At the r²SCAN level, tetragonal SrOs₂P₂ (I4/mmm) shows a states at the Fermi level of 0.35 per eV per atom. According to r²SCAN, ScPdAl (P-62m) has a states at the Fermi level of 0.69 per eV per atom. According to r²SCAN, orthorhombic Sc₂ZrPd₄Si₄ (Immm) has a states at the Fermi level of 0.59 per eV per atom. At the r²SCAN level, tetragonal BaPt₂GaGe (I4mm) shows a states at the Fermi level of 0.46 per eV per atom. According to r²SCAN+rVV10, tetragonal La₄Pd₃Bi₈ (P-4m2) has a states at the Fermi level of 0.64 per eV per atom. At the r²SCAN+rVV10 level, orthorhombic Sr₂BiGeS₅ (Cmc2₁) shows a states at the Fermi level of 0.039 per eV per atom. According to r²SCAN, Ti6SiN4 (Cmcm) has a states at the Fermi level of 0.54 per eV per atom. According to r²SCAN, orthorhombic Mg₃Pt₂ (Immm) has a states at the Fermi level of 0.31 per eV per atom. At the r²SCAN level, monoclinic Eu₂O₂Br (C2/m) shows a states at the Fermi level of 1.44 per eV per atom. At the r²SCAN level, hexagonal PuAu₂Zn₃ (P6/mmm) shows a states at the Fermi level of 1.04 per eV per atom. At the r²SCAN level, rhombohedral Mg₂Pd₄SnSb (R-3m) shows a states at the Fermi level of 0.34 per eV per atom. At the r²SCAN level, C14 LuRu₂ shows a states at the Fermi level of 1.00 per eV per atom. According to r²SCAN, orthorhombic Zr₄Ru₃Cu (Pmmm) has a states at the Fermi level of 0.49 per eV per atom. At the r²SCAN+U level, tetragonal MgW₄O₁₂ (P-42m) shows a states at the Fermi level of 0.13 per eV per atom. At the r²SCAN+rVV10 level, monoclinic ordered Hf₂Te₂.₅S₀.₅ (C2/m) shows a states at the Fermi level of 0.28 per eV per atom. At the r²SCAN level, TiNbGaAl (Pmmm) shows a states at the Fermi level of 0.53 per eV per atom.